DFT results

AgNi4PdSn8 (C2/m) / r²SCAN / unit cell volume 543.8 Å³ / number of formula units Z 2
B4RuU (Cmmm) / SevenNet-0 (machine-learned potential) / unit cell volume 243.7 Å³ / number of formula units Z 4
Na3LiS4 (P-6m2) / GGA-PBE / unit cell volume 170.8 Å³ / number of formula units Z 1
BaO4Sm2 (Pnma) / r²SCAN / unit cell volume 464.0 Å³ / number of atoms in the cell 28
AlCu3S4 (I-42m) / r²SCAN / unit cell volume 286.4 Å³ / number of formula units Z 2
HfSiTi (P4/nmm) / r²SCAN / unit cell volume (6 atoms) 102.6 Å³ / volume per atom 17.10 Å³
NiPdSi2 (P21) / PET-OMat-S (machine-learned potential) / unit cell volume 104.1 Å³ / number of formula units Z 2
Co4CrGa3 (P4/mmm) / OFR2 / unit cell volume (8 atoms) 90.70 Å³
In2AlP3 (P3m1) / GGA-PBE / unit cell volume 146.6 Å³ / number of atoms in the cell 6 / volume per atom 24.44 Å³
tetragonal germanium(IV) oxide / MS1 / unit cell volume (Z = 2) 56.25 Å³ / volume per atom 9.374 Å³
kononovite (FMgNaO4S) / r²SCAN / unit cell volume 365.1 Å³ / number of formula units Z 4
N5Nb4 (I4/m) / r²SCAN / unit cell volume 202.5 Å³ / number of atoms in the cell 18
BaCaNb2O6 (Amm2) / SevenNet-l3i5 (machine-learned potential) / unit cell volume 277.9 Å³ / number of formula units Z 2
NbSiY (P4/nmm) / MACE-MPA-0 (machine-learned potential) / unit cell volume (Z = 2) 125.8 Å³
In2PBr (Ima2) / GGA-PBEsol / unit cell volume (Z = 4) 425.1 Å³
C2Ti3 (P-3m1) / r2SCAN+SOC / unit cell volume 60.36 Å³ / number of formula units Z 1 / volume per atom 12.07 Å³